Formula, Symmetry, Case, Functional, Remark, Result, experiment
La4Sb3, I-43d, -, r2SCAN, -, EPC constant λ 0.69; percentage of the electron-phonon coupling constant λ from the three lowest branches 11 %; critical temperature for superconductivity 2.6 K; superconducting Tc from anisotropic theory 2.6 K; Tc (McMillan) 2.8 K; Allen-Dynes superconducting critical temperature 2.9 K, superconducting temperature 0.25 K (anti-Th3P4 type)
"a-In2O3–Ga2O3–HfO2 (71.6 mol% In2O3, 11.9 mol% Ga2O3, 16.5 mol% HfO2)", -, -, r²SCAN+rVV10, a learned potential made the glass; this method failed its lab check; its conductivities tend to be low, κAF(600 K) 0.891 W/m·K, -
EuZn2Sb2, P-3m1, -, r²SCAN+rVV10, -, mean Eu Bader volume 21.6 Å3; mean Zn Bader volume 17.7 Å3; mean Sb Bader volume 36.2 Å3, -
KAuCl2, "R-3m, rhombohedral", -, r²SCAN+rVV10, -, volume per atom 36 Å3/atom, -
Y3Sc3RuBi2, "P-62m, hexagonal", -, r²SCAN+rVV10, -, Bi quadrupolar coupling constant CQ (absolute value) 112 MHz; frequency of the uppermost Bi NQR line 18.7 MHz, -
PtAu2CrO6, Cmcm, -, r²SCAN+U, -, volumetric mass density 7.62 g/cm³; energy relative to competing phases 136 meV per atom; N(EF) 0.14 per eV per atom, -
rubidium niobate, "P-1, triclinic", holes, r²SCAN + spin-orbit coupling, "The holes are so heavy that they may hop rather than move in bands, which the calculation assumes", peak thermoelectric power factor per relaxation time at 300 K 6.1 ×10¹⁰ W/(m K² s); peak thermoelectric power factor per relaxation time at 600 K 7.2 ×10¹⁰ W/(m K² s); peak thermoelectric power factor per relaxation time at 900 K 8.1 ×10¹⁰ W/(m K² s), -
Zr3Fe20B6, "Fm-3m, cubic", -, r2SCAN, -, volume per atom 11 Å3/atom, -
YPtGa, Pnma, -, r2SCAN, -, Fermi speed 4.78 10⁵ m/s, -
La10Bi8O27, "P1, triclinic", -, r2SCAN, -, E_form -2.7 eV per atom, -
Ti3CrRh2, P4/mmm, -, r2SCAN, -, Ti–Cr nearest-neighbor distance 2.61 Å; Ti–Rh nearest-neighbor distance 2.64 Å, -
K2BeCl4, "P21/m, monoclinic", -, r²SCAN+rVV10 shifted to the HSE06 gap, -, "direct absorption edge (α = 1 μm⁻¹) 7.20 eV; theoretical onset–gap separation (E_onset − E_gap) 0.21 eV; direct absorption edge (α = 10 μm⁻¹) 7.97 eV; direct-transition absorption coefficient α(589 nm) 0.00 per μm; ideal solar cell efficiency η (thickness L = 0.5 μm, direct absorption) 0.0 %", -
strontium scandate, "Fd-3m, cubic", holes, HSE06 + spin-orbit coupling, -, "Seebeck coefficient (1e+18 cm⁻³ doping, 300 K) 719 μV/K; Seebeck coefficient (1e+19 cm⁻³ doping, 300 K) 521 μV/K; Seebeck coefficient (1e+20 cm⁻³ doping, 300 K) 325 μV/K; Seebeck coefficient (1e+21 cm⁻³ doping, 300 K) 148 μV/K", -
P63/mmc WSe2(0001) on R-3c Ga2O3(0001), -, -, r²SCAN+rVV10, -, ideal work of separation 0.45 J m⁻²; minimum interfacial distance 2.90 Å; interfacial dipole -0.74 eV, -
NdNi2Al3, "P6/mmm, hexagonal", -, r2SCAN, -, reflectance at 450 nm 52 %; reflectance at 550 nm 45 %; reflectance at 633 nm 44 %; reflectance at 650 nm 44 %, -
NH4HPO3F, "P-1, triclinic", -, r²SCAN + spin-orbit coupling, -, spin splitting of the valence band 0.00 meV; valence-band spin-splitting strength αv 0.00 eV Å; SOC-induced conduction-band spin splitting 0.00 meV; SOC-induced spin-splitting parameter α (conduction band) 0.00 eV Å, -
Sr3V2O3S4, "P63, hexagonal", at 300 K, r2SCAN, -, phonon frequency at which cumulative κ_lat reaches 50% of the total 35 cm⁻¹; phonon frequency at which cumulative κ_lat reaches 90% of the total 166 cm⁻¹, -
Fe6BSi2, "P-62m, hexagonal", "+3% biaxial strain in the (0001) plane, other dimensions held", HSE06, -, theoretical VBM–CBM gap 0.0 eV, -
Zr8MnRu3O2, "R-3m, rhombohedral", "double counting: fixed, bands: r2scan, kelvin: 600", r²SCAN+DMFT at 600 K with a fixed double counting, -, "spectral weight on magnetic ions normalised to the total at the poorer edge of the DMFT energy gap, assigned 0 if there is no gap or a broad band sets it 0.00 %", -
Y5HfP6, C2/m, -, r2SCAN, "metallic, and in good metals electrons carry most of the heat", ratio of bulk to shear moduli (K/G) 1.40; longitudinal sound velocity vL 6.16 km/s; transverse sound velocity 3.72 km/s; vm 4.12 km/s; Debye temperature θD 438 K; minimum lattice thermal conductivity 0.97 W/m·K, -
chromium(III) oxide chloride, "Pmmn, orthorhombic", -, HSE06, -, largest absolute integrated magnetization in any Cr atomic sphere 2.48 Bohr magnetons, -
cubic cobalt diselenide, -, -, r²SCAN+rVV10, -, cohesion energy 3.82 eV per atom, -
SrLaON, "R3m, rhombohedral", -, r2SCAN, -, shear modulus G 53.6 GPa; E 137 GPa; Poisson's ratio 0.28; volumetric mass density 5.87 g/cm³; bulk modulus 103 GPa; universal anisotropy factor AU 0.20, -
Cd2SnGeAs4, Ama2, -, vdW-DF-cx, doubtful: it includes the strain energy of another functional's geometry, E_form 0.0 eV per atom, -
CaPd4As3, "P4/mmm, tetragonal", -, r2SCAN, -, position of the reflectivity dip 460 nm; reflectivity at the dip 37 %, -
KEuGeS4, "P21, monoclinic", -, r²SCAN+rVV10, -, reflectance at 450 nm 16 %; reflectance at 550 nm 13 %; reflectance at 633 nm 13 %; reflectance at 650 nm 13 %, -
irarsite (IrAsS), "P213, cubic", -, r2SCAN, -, average net Bader charge per Ir atom 0.12 e; average net Bader charge per As atom 0.39 e; average net Bader charge per S atom -0.50 e, -
CsRbIn2O2, Cm, -, PBEsol, -, electron band mass 0.41 m_e, -
Y6Rh2Ge, Immm, -, r2SCAN, -, Ge 4p orbital occupancy per atom 3.2; mean energy of the filled germanium 4p states measured from the Fermi level -2.42 eV, -
InRuO4, "P2/c, monoclinic", -, r²SCAN and HSE06, -, frequency ω of the strongest infrared-active mode 596 cm⁻¹; integrated intensity of the strongest infrared absorption band 1676 km/mol; total IR intensity 7651 km/mol; maximum polar LO phonon wavenumber 766 cm⁻¹, -
HfV2Mo3, "Cmmm, orthorhombic", -, PBEsol, -, frequency of the lowest Γ-point optical mode (negative values denote imaginary frequencies) 126.7 cm⁻¹; electron-phonon coupling constant λ 0.624; electronic mean free path at T = 300 K 5.050 nm, -
Ti2CuGe, "P4/mmm, tetragonal", -, HSEsol, -, frequency of the lowest Γ-point optical mode (negative values denote imaginary frequencies) 128.8 cm⁻¹, -